Calculated properties

HSEsol gives Co₅GaB₂ [#71] (remark: doubtful: it relaxed to a cell whose proportions differ from the given one's by over 8%) a net moment per formula unit of 7.05 μB.

r2SCAN predicts that Ti₄Pt₁₃Au₃ [#164] has a net moment per formula unit of 0.00 μB.

r2SCAN+U predicts that Na₂UF₆ [#147] (remark: the magnetic order is undecided) has a net moment per formula unit of 0.00 μB.

r2SCAN gives LaScBe₄C₄ [#123] a net moment per formula unit of 0.00 μB.

r2SCAN predicts that Ca₂CSb [#139] has a net moment per formula unit of 0.00 μB.

r2SCAN predicts that Ta5VAu2 [P-4m2] (remark: another spin order may be lower) has a net moment per formula unit of 2.14 μB.

r2SCAN+U predicts that tetragonal double perovskite strontium iron niobate has a net moment per formula unit of 0.00 μB.

r2SCAN+rVV10 predicts that MnSb₂Se₅ [#11] has a net moment per formula unit of 3.01 μB.

r2SCAN gives Ca3(PO4)2 [R-3m] a net moment per formula unit of 0.00 μB.

r2SCAN+rVV10 predicts that CsAg₂As [#129] has a net moment per formula unit of 0.00 μB.

r2SCAN+rVV10 gives Mo₂ReO₈ [#12] a net moment per formula unit of 0.00 μB.

r2SCAN+U gives LiMgCrF₆ [#163] a net moment per formula unit of 3.00 μB.